Simulation summary

formula  symmetry  functional  remark  result
tetragonal indium bismuth selenide In4BiSe3  I4/mmm  DFT-PBEsol  -  unit cell volume (16 atoms) 413.3 Å³
orthorhombic barium scandium aluminum oxide Ba6Sc3AlO12  Amm2  DFT-r2SCAN  -  unit cell volume (44 atoms) 716.2 Å³
Co2SiGe  Cm  DFT-r2SCAN  -  unit cell volume (16 atoms) 195.3 Å³
orthorhombic vanadium tantalum molybdenum silicide V2TaMoSi4  Pmm2  SevenNet-l3i5 (machine-learned potential)  doubtful: it relaxed to a cell whose proportions differ from the given one's by over 8%  unit cell volume 114.8 Å³; number of atoms in the cell 8